DFT results

PET-OMat-S (machine-learned potential) gives Ir2Co (space group C2/m) a cell volume V (12 atoms) of 161.2 Å³ and a volume per atom of 13.43 Å³. DFT-HSE06 gives Mg2AlTaO6 (space group R3) a unit cell volume (hexagonal axes) of 300.6 Å³, a number of atoms in the cell of 30 and a volume per atom of 10.02 Å³. DFT-PBEsol predicts that V2Co2Au (space group P4/mbm) has a unit cell volume of 124.1 Å³ and a number of atoms in the cell of 10. DFT-HSE06 gives KZn4P3 (space group R-3m) a volume of the conventional unit cell (hexagonal axes) of 488.0 Å³ and a number of formula units Z of 3. PBE+D3 gives zinc blende gallium(III) antimonide a conventional cell volume of 238.7 Å³, a number of formula units Z of 4 and a volume per atom of 29.84 Å³. DFT-r2SCAN predicts that Na6Si2S7 (space group C2/c) has a unit cell volume (60 atoms) of 1340 Å³. DFT-r2SCAN predicts that HfPbCSn (space group P3m1) has a cell volume (Z = 2) of 174.0 Å³. DFT (LDA) gives SrLaZn2Sb2 (space group P-3m1) a unit cell volume of 152.6 Å³ and a number of atoms in the cell of 6. PBE+D3(BJ) predicts that Sb3B5N8 (space group P3m1) has a conventional cell volume of 185.9 Å³, a number of formula units Z of 1 and a volume per atom of 11.62 Å³. DFT-r2SCAN gives Tl3Mg2PaS6 (space group C2/m) a cell volume V of 582.2 Å³ and a number of atoms in the cell of 24. vdW-DF-C09 predicts that RuNiSi (space group Pnma) has a cell volume V of 143.3 Å³ and a number of formula units Z of 4. DFT-r2SCAN gives Sn4Ge7C5 (space group Pm) a cell volume V of 298.2 Å³, a number of atoms in the cell of 16 and a volume per atom of 18.64 Å³. DFT-r2SCAN gives Ni2ZnSi2 (space group P-3m1) a unit cell volume (5 atoms) of 62.40 Å³. r2SCAN+rVV10 gives Sc2Te2S (space group Fdd2) a unit cell volume of 2135 Å³, a number of atoms in the cell of 80 and a volume per atom of 26.69 Å³. DFT-PBEsol gives Sc2CrCo3 (space group R-3m) a conventional cell volume (hexagonal axes) of 236.4 Å³ and a number of atoms in the cell of 18. r2SCAN+U gives CoGaGeO5 (space group Cc) a volume of the unit cell of 298.9 Å³ and a number of atoms in the cell of 32.